## VMo2O6 (P42/mnm)
time-dependent LDA results
main peak of electron energy loss by TDDFT: 27.3 eV